{"formula": "Sr2Ir", "sg": "Fm-3m", "case": "(110) surface, 12.6 Å film", "xc": "v2-sregTM", "work function Φ [eV]": 2.94}
{"formula": "LaInO3", "sg": "P63cm", "xc": "r2SCAN meta-GGA", "remark": "signs depend on the cell's orientation", "d33 (SHG) [pm/V]": 0.49, "d31 (SHG) [pm/V]": -0.49}
{"formula": "TiSn3S7Se", "sg": "R3m", "case": "uniaxial ε_[0001] = +2%, ε⊥ = 0", "xc": "GW (G0W0 from HSE06)", "calculated bandgap [eV]": 1.58}
{"formula": "BiGa2S4", "sg": "P4/nnc", "xc": "r2SCAN meta-GGA", "strongest IR peak position [1/cm]": 326, "intensity of the strongest IR band [km/mol]": 898, "sum of infrared (IR) band intensities [km/mol]": 2878, "wavenumber of the highest-lying longitudinal polar phonon [1/cm]": 396}
{"formula": "CrFeAl2", "sg": "Fm-3m", "xc": "r2SCAN with spin–orbit coupling", "orbital magnetic moment of chromium with spins along the a axis [μB]": -0.002, "orbital magnetic moment of iron with spins along the a axis [μB]": 0.009}
{"formula": "BaOsF6", "sg": "R-3", "xc": "WC", "total magnetic moment per atom [Bohr magnetons per atom]": 0.25}
{"formula": "Nb5Sn", "sg": "Cmmm", "xc": "r2SCAN meta-GGA", "total DOS at the Fermi energy calculated with SOC [per eV per atom]": 0.83}
{"formula": "delafossite AgRhO2", "sg": "R-3m", "case": "p-type transport", "xc": "r2SCAN with spin–orbit coupling", "remark": "The undoped crystal's own electrons and holes change the coefficient by 10 μV/K or more up to 10¹⁸ per cm³ at 600 K and up to 10¹⁹ at 900 K, and the second set's often at heavier doping and lower temperature too. Those values, of which some even have their sign reversed, hang on the gap, and on giving electrons and holes the same relaxation time. r2SCAN usually makes a gap too narrow. HSE06 gives these bands a gap of 2.12 eV", "S (600 K, doping 1e+18 cm⁻³) [uV/K]": 716, "S (600 K, doping 1e+19 cm⁻³) [uV/K]": 628, "S (600 K, doping 1e+20 cm⁻³) [uV/K]": 431, "S (600 K, doping 1e+21 cm⁻³) [uV/K]": 235}
{"formula": "Y6FeSb2", "sg": "P-62m", "case": "tin on the antimony site, 25% Sn doping", "xc": "DFT-LDA", "density of states within about 0.4 eV of the Fermi energy [states/eV per atom]": 1.109, "total spin magnetic moment of the cell [μB]": 0.003, "maximum local spin moment [μB]": 0.005}
{"formula": "BaCdGe", "sg": "P63/mmc", "case": "conduction electrons", "xc": "r2SCAN with spin–orbit coupling", "remark": "The undoped crystal's own electrons and holes change the coefficient by 10 μV/K or more up to 10²⁰ per cm³ at 300 K, up to 10²¹ at 600 K and up to 10²¹ at 900 K, and the second set's often at heavier doping and lower temperature too. Those values hang on the overlap, and on giving electrons and holes the same relaxation time. r2SCAN can close a real gap. HSE06 gives these bands no gap", "max. power factor/τ (T = 300 K) [×10¹⁰ W/(m K² s)]": 6.6, "max. power factor/τ (T = 600 K) [×10¹⁰ W/(m K² s)]": 21, "max. power factor/τ (T = 900 K) [×10¹⁰ W/(m K² s)]": 33}
{"formula": "Ba2Ag2HfSe5", "sg": "C2/m", "xc": "r2SCAN+rVV10", "minimum Ag–Se interatomic distance [Å]": 2.63, "minimum Hf–Se interatomic distance [Å]": 2.66, "minimum Ba–Se interatomic distance [Å]": 3.18}
{"formula": "Ta2Rh3Zn", "sg": "P-3m1", "xc": "r2SCAN meta-GGA", "interband contribution to ε2 at 0.5 eV": 98, "interband contribution to ε2 at 0.75 eV": 71, "interband contribution to ε2 at 1 eV": 52, "interband contribution to ε2 at 1.25 eV": 29, "interband contribution to ε2 at 1.5 eV": 26, "interband contribution to ε2 at 2 eV": 19}
{"formula": "BiSe2(100)/tetragonal BaTiO3(100) junction", "xc": "r2SCAN+rVV10 with HSE06 band edges", "VBO (BiSe2 − BaTiO3) [eV]": 2.35}
{"formula": "Sr2PdPtO6", "sg": "P21/m", "xc": "r2SCAN+rVV10", "volumetric mass density [g/cm3]": 7.04, "cohesive energy (E_coh) [eV/atom]": 4.88}
{"formula": "Ti5MnIr6", "sg": "P2/m", "xc": "r2SCAN meta-GGA", "C11 [GPa]": 388, "C12 [GPa]": 154, "C13 [GPa]": 182, "C22 [GPa]": 409, "C23 [GPa]": 140, "C33 [GPa]": 368}
{"formula": "amorphous Ti43Nb36Ta21 oxide", "xc": "r2SCAN+rVV10", "remark": "a learned potential made the glass; this method failed its lab check; its conductivities tend to be low", "κAF at 600 K [W/m·K]": 1.05}
{"formula": "Y3AuC", "sg": "Pnma", "xc": "r2SCAN meta-GGA", "unscreened Drude plasma energy [eV]": 1.75, "unscreened plasma energy (minimum over polarisation directions) [eV]": 1.40, "ħω of the lowest plasmon [eV]": 13.29, "fraction of incident sunlight absorbed by an opaque specimen [%]": 54, "luminous transmittance T_lum for a 10 nm thin film [%]": 34, "width of the photon-energy range with hyperbolic dispersion [eV]": 0.00}
{"formula": "NbOICl2", "sg": "C2", "xc": "r2SCAN+rVV10 shifted to the HSE06 gap", "calculated onset energy in excess of the band gap Eg [eV]": 0.07, "direct optical absorption onset E_onset at 10 μm⁻¹ [eV]": 2.47, "α_direct at λ = 589 nm [per μm]": 1.1, "ideal solar cell efficiency for a 0.5 μm thick absorber with direct absorption only [%]": 19.3}
{"formula": "AsP2", "sg": "C2/m", "xc": "r2SCAN+rVV10", "EFG Vzz (As) [×10²¹ V/m²]": -12.9, "EFG asymmetry parameter η at the As site": 0.53, "unsigned quadrupole coupling constant (QCC) of As [MHz]": 97.3, "highest As NQR frequency [MHz]": 50.9}
{"formula": "Ba4PtCu", "sg": "P2/m", "xc": "r2SCAN+rVV10", "total DOS at the Fermi energy calculated with SOC [per eV per atom]": 0.76}
{"formula": "PdZn8", "sg": "I4/mmm", "xc": "r2SCAN meta-GGA", "avg. Bader charge (Pd) [e]": -0.63, "avg. Bader charge (Zn) [e]": 0.08}
{"formula": "C4H6CuN3", "sg": "I-42d", "xc": "r2SCAN+rVV10", "n-type DOS effective mass [m₀]": 5.6, "Nc at 300 K [cm^-3]": 3.3e+20, "splitting between the lowest and second-lowest conduction bands [eV]": 0.04, "hole effective mass [m₀]": 8.0, "mdh* [m₀]": 11, "Nv at 300 K [cm^-3]": 9.8e+20}
{"formula": "Li8Pb3", "sg": "R-3m", "xc": "r2SCAN meta-GGA", "shear modulus [GPa]": 22.0, "Young's modulus E [GPa]": 52.0, "Poisson's ratio ν": 0.18, "volumetric mass density [g/cm3]": 5.41, "bulk modulus [GPa]": 27.3, "A^U": 3.0}
{"formula": "Cs2TeBr6(111)/Ge(111) junction", "xc": "r2SCAN+rVV10 with HSE06 band edges", "VBO (Cs2TeBr6 − Ge) [eV]": -1.62, "CBO (Cs2TeBr6 − Ge) [eV]": 0.15}
{"formula": "CrMnAlB2", "sg": "Amm2", "xc": "r2SCAN meta-GGA", "shear modulus [GPa]": 166, "Young's modulus E [GPa]": 379, "Poisson's ratio ν": 0.14, "volumetric mass density [g/cm3]": 5.50, "bulk modulus [GPa]": 175, "A^U": 0.11}
{"formula": "Y5Ir2Ge", "sg": "I4/mcm", "xc": "r2SCAN meta-GGA", "total DOS at the Fermi energy calculated with SOC [per eV per atom]": 0.86}
{"formula": "PtSe", "sg": "P42/mmc", "case": "temperature: 600 K", "xc": "r2SCAN meta-GGA", "lattice thermal conductivity (κl) along [100] [W/m·K]": 18, "phonon thermal conductivity along b [W/m·K]": 18, "κph ∥ c [W/m·K]": 16}
{"formula": "CaSc2O4", "sg": "Fd-3m", "case": "O vacancy", "xc": "HSE06 hybrid DFT", "remark": "further charges may be stable", "(2+/+) thermodynamic transition level above the valence band edge [eV]": 2.99, "(2+/+) thermodynamic transition level below the conduction band edge [eV]": 2.58, "(+/0) thermodynamic transition level above the valence band edge [eV]": 4.16, "(+/0) thermodynamic transition level below the conduction band edge [eV]": 1.41}
{"formula": "Mg5Se4S", "sg": "Immm", "case": "interstitial H, in the growth that favours it most", "xc": "r2SCAN with HSE06 band edges", "formation energy E_f of the defect with charge +1 for a Fermi level at the top of the valence band [eV]": 0.59, "formation energy E_f of the defect with charge -1 for a Fermi level at the top of the valence band [eV]": 4.89}
{"formula": "HfZrO4", "sg": "Pc", "case": "interstitial oxygen paired with interstitial oxygen, alloy in an ordered configuration", "xc": "r2SCAN meta-GGA", "remark": "O_i–O_i(-4) may not be converged", "(0/4-) thermodynamic transition level above the valence band edge [eV]": 1.35}
{"formula": "HfTaSi", "sg": "Fmmm", "xc": "r2SCAN meta-GGA", "calculated bandgap [eV]": 0.00}
{"formula": "LiCu2SbS4", "sg": "I-42m", "xc": "r2SCAN meta-GGA", "atomic volume [Å3/atom]": 20.1}